Simulation summary

When Ag2GeRb2Se4 (Fddd) is calculated with r2SCAN+rVV10 shifted to the HSE06 gap, the n_a(589 nm) is 2.54, the refractive index along the b axis at 589 nm is 2.50 and the n (E ∥ c, λ = 589 nm) is 2.67.

When CaC4O4 (I41/amd) is calculated with r2SCAN shifted to the HSE06 gap, the ordinary-ray index of refraction at a wavelength of 589 nm is 1.61 and the n (E ∥ c, λ = 589 nm) is 2.03.

We ran r2SCAN shifted to the HSE06 gap on Ca2O6ScV (P2_1/c) and found that its principal refractive index at 589 nm (axis close to the bc-plane normal) is 2.46, its n at 589 nm along the indicatrix axis 4° from the crystallographic c axis is 2.49 and its refractive index along the b axis at 589 nm is 2.49.

When Ag2O5SiTi (P4/nmm) is calculated with r2SCAN shifted to the HSE06 gap, the ordinary-ray index of refraction at a wavelength of 589 nm is 1.99 and the n (E ∥ c, λ = 589 nm) is 2.13.

When Ca2MnO8Ta2 (C2/c) is calculated with r2SCAN+U shifted to the HSE06 gap, the real part of the refractive index at 589 nm with the electric field 26° off the a axis is 2.01, the refractive index along the b axis at 589 nm is 2.05 and the n at 589 nm along the indicatrix axis 28° from the crystallographic c axis is 2.06.

We ran r2SCAN+U+rVV10 shifted to the HSE06 gap on Cl6RbSrTi (Cc) and found that its n (E ∥ c, λ = 589 nm) is 1.80, its refractive index along the b axis at 589 nm is 1.82 and its n_a(589 nm) is 1.83.

We ran r2SCAN+rVV10 shifted to the HSE06 gap on FrGdHgS3 (Cmcm) and found that its n_a(589 nm) is 2.43, its refractive index along the b axis at 589 nm is 2.33 and its n (E ∥ c, λ = 589 nm) is 2.55.

When YTiTaO6 (P-31c) is calculated with r2SCAN shifted to the HSE06 gap, the ordinary-ray index of refraction at a wavelength of 589 nm is 2.18 and the n (E ∥ c, λ = 589 nm) is 2.04.

We ran r2SCAN+U shifted to the HSE06 gap on Li7Ni5O12 (C2) and found that its principal refractive index at 589 nm (axis close to the bc-plane normal) is 2.61, its n (E ∥ c, λ = 589 nm) is 2.75 and its refractive index at 589 nm in a direction 4° from the b axis is 2.95.

We ran r2SCAN+rVV10 shifted to the HSE06 gap on KTl4I5 (Immm) and found that its n_a(589 nm) is 2.40, its refractive index along the b axis at 589 nm is 2.44 and its n (E ∥ c, λ = 589 nm) is 2.40.

When Ca2LiNpO6 (R3) is calculated with r2SCAN shifted to the HSE06 gap, the ordinary-ray index of refraction at a wavelength of 589 nm is 2.09 and the n (E ∥ c, λ = 589 nm) is 2.05.

When Br4Cs3I3Pb2 (Immm) is calculated with r2SCAN shifted to the HSE06 gap+SOC, the n_a(589 nm) is 2.27, the refractive index along the b axis at 589 nm is 2.74 and the n (E ∥ c, λ = 589 nm) is 2.26.

We ran r2SCAN shifted to the HSE06 gap on AgLa3Se7Si (P6_3) and found that its ordinary-ray index of refraction at a wavelength of 589 nm is 2.96 and its n (E ∥ c, λ = 589 nm) is 2.89.

When Co(CH4N2S)2(SCN)2 (P-1) is calculated with r2SCAN+rVV10 shifted to the HSE06 gap, the real part of the refractive index at 589 nm with the electric field 35° off the a axis is 1.73, the refractive index at 589 nm in a direction 36° from the b axis is 1.88 and the n at 589 nm along the indicatrix axis 33° from the crystallographic c axis is 2.21.

We ran r2SCAN+rVV10 shifted to the HSE06 gap on Cl6PuSc (C2/m) and found that its refractive index along the b axis at 589 nm is 1.75, its n at 589 nm along the indicatrix axis 29° from the crystallographic c axis is 1.82 and its real part of the refractive index at 589 nm with the electric field 45° off the a axis is 1.85.

We ran r2SCAN+rVV10 shifted to the HSE06 gap on AgISe3 (Pmna) and found that its n_a(589 nm) is 3.11, its refractive index along the b axis at 589 nm is 2.67 and its n (E ∥ c, λ = 589 nm) is 3.38.

We ran r2SCAN shifted to the HSE06 gap on K2O6Rh2Sn (C2/m) and found that its refractive index at 589 nm normal to the ab plane is 1.92, its n_a(589 nm) is 2.22 and its refractive index along the b axis at 589 nm is 2.22.

When Ga2O5Pb (Cmcm) is calculated with r2SCAN shifted to the HSE06 gap, the n_a(589 nm) is 2.07, the refractive index along the b axis at 589 nm is 2.14 and the n (E ∥ c, λ = 589 nm) is 2.30.

We ran r2SCAN shifted to the HSE06 gap on FrIO6Pd (P312) and found that its ordinary-ray index of refraction at a wavelength of 589 nm is 2.22 and its n (E ∥ c, λ = 589 nm) is 1.94.

When CuLiO2 (C2/m) is calculated with r2SCAN shifted to the HSE06 gap, the real part of the refractive index at 589 nm with the electric field 7° off the a axis is 1.78, the index of refraction at 589 nm almost perpendicular to the ab-plane is 2.71 and the refractive index along the b axis at 589 nm is 2.94.

We ran r2SCAN+rVV10 shifted to the HSE06 gap on Rb2CuIrCl6 (P-3m1) and found that its ordinary-ray index of refraction at a wavelength of 589 nm is 1.90 and its n (E ∥ c, λ = 589 nm) is 2.07.

We ran r2SCAN shifted to the HSE06 gap on AtK2O6Rb3 (C2/m) and found that its n_a(589 nm) is 1.81, its refractive index along the b axis at 589 nm is 1.82 and its refractive index at 589 nm normal to the ab plane is 1.83.

We ran r2SCAN+U shifted to the HSE06 gap on MnO6TiW (P-31c) and found that its ordinary-ray index of refraction at a wavelength of 589 nm is 2.51 and its n (E ∥ c, λ = 589 nm) is 2.34.

We ran r2SCAN shifted to the HSE06 gap on Li4MgO6Po (C2) and found that its n at 589 nm along the indicatrix axis 32° from the crystallographic c axis is 1.94, its refractive index along the b axis at 589 nm is 1.97 and its real part of the refractive index at 589 nm with the electric field 12° off the a axis is 1.98.